DFT results

Li6TaNb4VCo6Al6 [No. 1] by DFT (PBEsol) => conventional cell volume (Z = 1) 312.7 Å³, volume per atom 13.03 Å³
CaZrO3 [No. 38] by DFT (PBEsol) => conventional cell volume 139.4 Å³, number of atoms in the cell 10, volume per atom 13.94 Å³
Mg3Au4Zn [No. 123] by DFT (PBEsol) => conventional cell volume 134.0 Å³, number of formula units Z 1, volume per atom 16.75 Å³
K4ZnAs2 [No. 166] by revTPSS => conventional cell volume (hexagonal axes, 21 atoms) 765.3 Å³
PtH2Br4 [No. 2] by r2SCAN+rVV10 => conventional cell volume (Z = 1) 162.7 Å³
NaCaN2 [No. 44] by r2SCAN meta-GGA => conventional cell volume (8 atoms) 116.2 Å³, volume per atom 14.53 Å³
Ba2Pd6GeAs [R-3m] by DFT (PBEsol) => conventional cell volume (hexagonal axes) 635.2 Å³, number of formula units Z 3
Cu2Ag7 [No. 12] by r2SCAN meta-GGA => conventional cell volume 288.2 Å³, number of atoms in the cell 18
W3Mo [No. 10] by DFT (PBE) => conventional cell volume (4 atoms) 64.33 Å³, volume per atom 16.08 Å³
ZnSe [No. 181] by HSEsol => conventional cell volume 120.8 Å³, number of formula units Z 3
AgMn2InTe4 [No. 121] by MS0 => conventional cell volume 513.3 Å³, number of atoms in the cell 16
YIr2B2 [No. 70] by DFT (PBEsol) => conventional cell volume (40 atoms) 573.8 Å³, volume per atom 14.34 Å³